Calculated properties

At the r²SCAN with HSE06 band edges level, a P vacancy in rhombohedral ZnInPS in R3m, no. 160 (remark: further charges may be stable) shows a PL FWHM (300 K, hole capture, initial charge 0) of 0.29 eV.
According to r2SCAN, SiC in Pnma has a density ρ of 3.20 g cm⁻³, an E_hull (compound itself excluded from the hull) of 28 meV per atom and a cohesive energy Ec of 6.41 eV per atom. Measurements on SiC (phase not stated) find a density of 3.2 g/cm³ (fibre) and a cohesive energy of 1230 kJ/mol (enthalpy of atomization).
At the r2SCAN level, Nb2FeRuAs2 in Pm shows a magnetic moment of 0.00 Bohr magnetons per atom.
At the r2SCAN level, GeO2 in Ama2 shows a mean on-site force constant Φii of Ge of 613 N/m and a mean on-site force constant Φii of O of 315 N/m.
At the r2SCAN level, a neutral N vacancy in trigonal ordered Sc4.5Al1.5N in P-3m1, no. 164 (28 atoms per supercell) shows a mean outward displacement of first-shell atoms from the defect site of 0.041 Å and a displacement d_max of the most displaced host atom of 0.044 Å.
At the r²SCAN with HSE06 band edges level, O-site N in orthorhombic BaBe2Si2O7 in Pmn21, no. 31 (Wyckoff position 2a at (0, 0.78, 0.41), chemical potentials most favourable to the defect) shows a defect formation enthalpy with the Fermi energy at midgap of 1.09 eV.
At the r²SCAN+rVV10 level, Ca3As2P in P-62m shows an energy above the convex hull of 0.0 meV per atom, a cohesive energy Ec of 4.01 eV per atom and a density ρ of 3.30 g cm⁻³.
At the r²SCAN+rVV10 with HSE06 band edges level, a Cu(100) contact to single-layer MoS2 (remark: this method failed a lab check: a barrier's change between two contacts, against spectra) shows a ΦBn of 0.558 eV and a ΦBp of 1.52 eV.
According to r²SCAN with spin–orbit coupling, electrons in Cs2LiScCl6 in R-3m (remark: The electrons are so heavy that they may hop rather than move in bands, which the calculation assumes) has a S (900 K, doping 1e+18 cm⁻³) of -812 μV/K, a S (900 K, doping 1e+19 cm⁻³) of -614 μV/K, a S (900 K, doping 1e+20 cm⁻³) of -415 μV/K and a S (900 K, doping 1e+21 cm⁻³) of -214 μV/K.
At the r²SCAN with HSE06's shift level, Ta0.51Mg0.29Si0.12Hf0.08O1.965 glass (remark: a learned potential made the glass) shows a calculated Tauc optical gap of 4.913 eV and a n(633 nm) of 1.935.
At the r2SCAN level, monoclinic La3Rh7As4 in C2/m, no. 12 shows an absorptive part ε2 of the interband dielectric function averaged from 800 to 2500 nm of 32.
At the r2SCAN level, hexagonal Ti4GaC3 in P63/mmc, no. 194 shows an occupation n_3d per Ti atom of 2.7, a band center ε_3d − EF of occupied Ti states of -2.81 eV, an occupation n_4s per Ga atom of 1.2, a band center ε_4s − EF of occupied Ga states of -5.85 eV, an occupation n_4p per Ga atom of 2.3 and a band center ε_4p − EF of occupied Ga states of -2.44 eV.
According to r2SCAN, trigonal YPd2AgGa2 in P-3m1, no. 164 has a principal component of the electric field gradient at the yttrium site of -3.08 ×10²¹ V/m², a (Vxx − Vyy)/Vzz at the Y site of 0.00, a principal component of the electric field gradient at the palladium site of 5.37 ×10²¹ V/m², a (Vxx − Vyy)/Vzz at the Pd site of 0.00, a magnitude of the Pd quadrupole coupling constant of 85.6 MHz and a highest NQR transition frequency for Pd of 25.7 MHz.
According to r2SCAN, Y3AuAl2 in P4/mmm has an atomic volume of 23.5 Å3/atom.
At the PBEsol level, Cu4I3Cl in P-43m shows a calculated band gap of 0.90 eV.
At the r2SCAN level, PtGaAl4 in I41/amd shows an average Bader volume per Pt atom of 40.4 Å3, an average Bader volume per Ga atom of 31.4 Å3 and an average Bader volume per Al atom of 8.4 Å3.